Simulation summary

IrSbTe (space group P2_13) / AMSET without the carriers' screening of phonons (r2SCAN's bands fitted to HSE06's, with spin-orbit coupling) / share of polar phonons in the pure crystal's scattering of electrons at 600 K 98 % / ratio of the best axis's peak power factor with electrons at 600 K by AMSET to the worst axis's at that doping 1.0 / peak power factor with electrons at 600 K by AMSET along the best axis 26.4 μW/(cm K²) / conductivity with 10¹⁹ electrons per cm³ at 600 K by AMSET 54 S/cm / mobility with 10¹⁹ electrons per cm³ at 600 K by AMSET 34 cm²/(V s)